DFT results

Q: What does DFT (PBEsol) give for trigonal Cu2Pt [P-3m1, No. 164]?
A: The conventional cell volume is 38.31 Å³ and the number of atoms in the cell is 3.

Task: estimate the r2SCAN+U result for monoclinic TiFe2NiO6 [Pc, No. 7].
Answer: conventional cell volume (20 atoms) 203.4 Å³